First-principles data

Crystal & Symmetry & System & Theory & Result \\
\hline
Fe$_{2}$CoNi$_{8}$ & C2/m & - & r²SCAN+SOC & magnetization due to electron spin 1.34 T \\
CaSb4Te7 & P-3m1 & - & r²SCAN+rVV10 & mass-specific isochoric heat capacity at 298 K 0.206 J g⁻¹ K⁻¹ \\
C$_{4}$H$_{14}$O$_{8}$P$_{2}$Zn & C2/c & - & r²SCAN+rVV10 & energy above the hull (EAH) 42 meV atom⁻¹; cohesive energy E$_{c}$ 4.28 eV atom⁻¹; D$_{calc}$ 1.94 g/cm3 \\
orthorhombic lanthanum gallate & Pnma & Mg on the Ga site, growth conditions most conducive to defect formation & r²SCAN with HSE06 band edges & defect formation energy of the +1 charge state for E$_{F}$ at the valence band edge 1.06 eV; defect formation energy of the 0 charge state for E$_{F}$ at the valence band edge 1.40 eV; defect formation energy of the -1 charge state for E$_{F}$ at the valence band edge 2.06 eV \\
Ca$_{2}$PtZn & P4/mmm & - & r2SCAN meta-GGA & average Bader volume per Ca atom 13.8 Å³; average Bader volume per Pt atom 32.2 Å³; average Bader volume per Zn atom 29.9 Å³ \\
PtGaF$_{6}$ & P-1 & - & HSE06 hybrid DFT & calculated bandgap 3.2 eV \\
Ti3P-type Ta$_{3}$Ge & - & H at an interstitial site & r2SCAN meta-GGA & binding energy E$_{b}$ of one inserted H atom 0.41 eV; relaxation volume of one H interstitial 2.0 Å³; change in total magnetization of the cell upon insertion of one H atom 0.00 μ_B \\
Ca$_{2}$MgAuN & P4/mmm & - & SOGGA & E$_{f}$ -0.7 eV atom⁻¹ \\